Simulation summary

[r²SCAN with HSE06's shift] Hf0.35Zr0.24Lu0.22Al0.19Ox glass (remark: a learned potential made the glass): computed optical gap E_opt from Tauc extrapolation = 5.234 eV, n (λ = 633 nm) = 2.039
[r²SCAN with HSE06's shift] Ge–Si–As–Te glass (30 at.% Ge, 29 at.% Si, 10 at.% As and 31 at.% Te) (remark: a learned potential made the glass; this method failed a lab check: Tauc gap, between like materials): computed optical gap E_opt from Tauc extrapolation = 0.617 eV
[r²SCAN with HSE06's shift] amorphous Hf30Al29Ti22Nb19 oxide (remark: a learned potential made the glass): computed optical gap E_opt from Tauc extrapolation = 4.363 eV, n (λ = 633 nm) = 2.084
[r²SCAN with HSE06's shift] Ge–Sb–Te–Se glass (20 at.% Ge, 29 at.% Sb, 44 at.% Te and 7 at.% Se) (remark: a learned potential made the glass; this method failed a lab check: Tauc gap, between like materials): computed optical gap E_opt from Tauc extrapolation = 0.444 eV
[r²SCAN with HSE06's shift] amorphous Al89Si11 oxynitride with 42% N (remark: a learned potential made the glass): computed optical gap E_opt from Tauc extrapolation = 4.478 eV, n (λ = 633 nm) = 1.850
[r²SCAN with HSE06's shift] Al0.63Ge0.2Si0.17Ox glass (remark: a learned potential made the glass): computed optical gap E_opt from Tauc extrapolation = 5.052 eV, n (λ = 633 nm) = 1.671
[r²SCAN with HSE06's shift] amorphous Si38Al32Y30 oxide (remark: a learned potential made the glass): computed optical gap E_opt from Tauc extrapolation = 6.210 eV, n (λ = 633 nm) = 1.708
[r²SCAN with HSE06's shift] B0.58Si0.2Al0.16P0.06Ox glass (remark: a learned potential made the glass): computed optical gap E_opt from Tauc extrapolation = 7.558 eV, n (λ = 633 nm) = 1.483